At the r²SCAN level, the 99Ru Mössbauer resonance in Al$_{10}$Ru$_2$Yb [#63] shows a Ru Mössbauer shift δ (w.r.t. Ru metal) of -0.32 mm/s, a ruthenium nuclear quadrupole coupling e²Qq of 0.22 mm/s, a ruthenium electric field gradient (V$_{zz}$) of 2.89 ×10²¹ V/m² and a η of the EFG at Ru of 0.47.
At the r²SCAN level, Al$_2$PtPdTi$_2$ [#187] shows a 3p-projected electron count per Al site in the occupied bands of 2.5 and a normalized first moment of the occupied Al 3p projected density of states about E$_F$ of -3.34 eV.
At the r²SCAN level, Cs$_3$PuO$_4$(OH)$_2$·3H$_2$O [#15] shows an elastic shear modulus of 11.4 GPa, a Young's modulus of 29.8 GPa, a Poisson's ratio ν of 0.31, a theoretical density of 4.58 g cm⁻³, a B of 25.1 GPa and a universal elastic anisotropy index of 0.55.
At the r2SCAN+U level, V4O3F9 [P1] shows an electron effective mass m$_n$* (density of states) of 4.1 mₑ, a N$_c$ at 300 K of 2.1e+20 cm^-3, an energy separation to the next conduction band of the same spin of 0.42 eV, a separation between E$_c$↑ and E$_c$↓ of 0.40 eV, an effective mass (holes) of 4.9 mₑ and a density of states effective mass of holes of 5.8 mₑ.
According to r²SCAN, Pt$_9$Fe$_2$Mg [#123] has a shortest Fe–Pt bond length of 2.72 Å, a shortest Pt–Pt distance of 2.73 Å and a shortest Mg–Pt bond length of 2.76 Å.
At the r²SCAN level, Al$_5$Cu$_2$Ti [#139] shows a bulk elastic modulus of 124 GPa.
According to r²SCAN, Ca6Cu2Sn7 [C2/m] has a density of states at the Fermi energy of 0.27 per eV per atom.
According to r²SCAN, the (010) surface of MnOF2 [P21/c] (7.4 Å film) has a mean distance to the closest neighbouring atom of 1.770 Å, a film thickness measured between the outermost atomic centers of 6.355 Å and a shortest interatomic contact of 1.269 Å.
According to r²SCAN, TiRh [Cmcm] has a reflectance at 450 nm of 53 %, a reflectance at 550 nm of 50 %, a reflectance at 633 nm of 54 % and a reflectance at 650 nm of 55 %.
According to r²SCAN, Al$_3$BC$_3$ [#185] (evaluated at temperature T = 600 K) has a 50% quantile of the κ$_L$-weighted phonon frequency distribution for a 100 nm grain size of 135 cm-1 and a 90% quantile of the κ$_L$-weighted phonon frequency distribution for a 100 nm grain size of 341 cm-1.
At the r²SCAN level, Hf$_2$Y$_2$N$_3$ [#12] shows an Y-4d N(E$_F$) per eV per Y atom of 0.38, a Hf-5d N(E$_F$) per eV per Hf atom of 0.51 and a N-2p N(E$_F$) per eV per N atom of 0.050.
At the r²SCAN level, WTiO$_4$ [#11] shows a bulk elastic modulus of 197 GPa.
According to r²SCAN, an Ir$_2$Ca$_2$Ge(11$\bar{1}$) slab [#15] (terminated by Ca over Ge) has a mean of the two principal surface stresses (tension positive) of 1.0 N/m.
At the r2SCAN+rVV10 level, tetragonal AgInSe$_2$(110) on trigonal Hf$_2$N$_2$S(01$\bar{1}$1) shows an interfacial work of separation of 0.649 J/m2, a smallest cross-interface atomic separation of 2.20 Å and an interfacial dipole energy of 0.104 eV.
At the HSE level, SnAg$_2$TeSe$_2$ [#36] shows a calculated E$_g$ of 0.8 eV.
At the r²SCAN level, Au$_4$NiMg$_5$ [#123] shows an imaginary dielectric function ε$_2$ (interband only) at 3 eV of 4.5 and an imaginary dielectric function ε$_2$ (interband only) at 5 eV of 2.7.
At the r2SCAN+rVV10 level, tetragonal Hf$_3$Ge$_2$(110) on cubic PbS(110) shows a smallest cross-interface atomic separation of 2.28 Å.
According to r²SCAN, Ti3Hg3B4 [P-3m1] has a bulk elastic modulus of 136 GPa.
According to r²SCAN, PtFe$_2$ [#65] has a formation energy per atom of -0.2 eV per atom.
According to r2SCAN+rVV10, BaAg2SnSe2S2 [C2] has an elastic constant C$_{44}$ of 17.7 GPa, an elastic constant C$_{55}$ of 15.6 GPa, an elastic constant C$_{66}$ of 12.3 GPa, an elastic constant C$_{15}$ of -12.4 GPa, an elastic constant C$_{25}$ of -2.8 GPa and an elastic constant C$_{35}$ of -9.0 GPa.
At the r2SCAN+D3(BJ) level, Zr2TiVS8 [P2/m] shows an a of 6.112 Å, a b-axis length of 3.520 Å and a lattice parameter c of 11.44 Å.
According to r2SCAN+rVV10, BiScYTe [#160] has a 4d-projected electron count per Y site in the occupied bands of 2.1, a normalized first moment of the occupied Y 4d projected density of states about E$_F$ of -2.49 eV, a 3d-projected electron count per Sc site in the occupied bands of 1.8, a normalized first moment of the occupied Sc 3d projected density of states about E$_F$ of -2.57 eV, a 6s-projected electron count per Bi site in the occupied bands of 1.6 and a normalized first moment of the occupied Bi 6s projected density of states about E$_F$ of -11.27 eV.
According to r2SCAN+rVV10, amorphous Zr$_{0.58}$Hf$_{0.3}$La$_{0.12}$O$_x$N$_y$ (N/(N+O) = 0.27) (remark: a learned potential made the glass) has a density (d) of 6.845 g cm⁻³, a Young's modulus of 138.533 GPa, a mean cationic coordination number ⟨CN⟩ of 6.219, a mean bond length ⟨d⟩ of 2.198 Å and an energy of formation ΔE$_f$ of -3.106 eV per atom.
At the r2SCAN+rVV10 level, UPa$_3$Cs$_4$S$_{12}$ [#229] shows a formation energy per atom of -1.8 eV per atom.
According to GGA-PBEsol, In$_2$AgAuCo [#156] has a net magnetization of 0.2 μB/atom.
At the vdW-DF2 level, Fe4Co2PtNi3 [Amm2] (remark: doubtful: it includes the strain energy of another functional's geometry) shows a formation energy per atom of 0.0 eV per atom.
According to r2SCAN+rVV10 with HSE06 band edges, the trigonal La$_2$O$_2$Se(01$\bar{1}$1)/hexagonal ZnO(10$\bar{1}$0) heterointerface has a valence band discontinuity ΔE$_v$ (positive if higher in La$_2$O$_2$Se) of 1.40 eV and a conduction band discontinuity ΔE$_c$ (positive if higher in La$_2$O$_2$Se) of 2.14 eV.
According to TASK, the Zn$_\text{Al}$ defect in Al$_2$BeSiN$_4$ [#121] (substitution level 1/16) has a net spin magnetic moment per cell of 0.994 Bohr magnetons and a maximum local spin moment of 0.123 Bohr magnetons.
At the rev-vdW-DF2 level, C$_{10}$H$_{10}$Cl$_2$CdN$_6$O$_2$ [#2] (at 2 gigapascals) shows a calculated E$_g$ of 2.2 eV.
According to r²SCAN, Na2HfWO6 [R-3] (remark: doubtful) has an electron band mass of 0.56 mₑ.
At the GGA-PBEsol level, a CuNi$_2$Y$_2$(112) slab [#71] (spin polarisation off) shows a work function φ of 3.4 eV.
At the HSE12s level, Nb4W [P-1] shows an average volume per atom of 17 Å3/atom.